r2SCAN run on LiLuPbSe₃ in C2/m, no. 12 finished: number of 6s electrons per lead atom in filled states = 1.9, barycentre of the filled part of the Pb 6s band referenced to the valence band edge Ev = -7.23 eV, number of 6p electrons per lead atom in filled states = 1.5, number of 5d electrons per lutetium atom in filled states = 1.9, number of 4f electrons per lutetium atom in filled states = 14, barycentre of the filled part of the Lu 4f band referenced to the valence band edge Ev = -4.57 eV
r2SCAN+U run on FeO₈P₂W in P2₁/m, no. 11 finished: number of 2p electrons per oxygen atom in filled states = 5.0, barycentre of the filled part of the O 2p band referenced to the valence band edge Ev = -5.09 eV
r2SCAN run on GeInPd₆ in P4/mmm, no. 123 finished: number of 4d electrons per palladium atom in filled states = 9.3, band center ε_4d − EF of occupied Pd states = -2.63 eV, number of 5s electrons per indium atom in filled states = 1.1, band center ε_5s − EF of occupied In states = -5.95 eV, number of 5p electrons per indium atom in filled states = 1.9, band center ε_5p − EF of occupied In states = -3.63 eV
r2SCAN run on Mn₄N₃Zn in P6₃/mmc, no. 194 finished: number of 3d electrons per zinc atom in filled states = 10, band center ε_3d − EF of occupied Zn states = -7.46 eV, number of 3d electrons per manganese atom in filled states = 5.3, band center ε_3d − EF of occupied Mn states = -3.60 eV, number of 2p electrons per nitrogen atom in filled states = 4.4, band center ε_2p − EF of occupied N states = -5.36 eV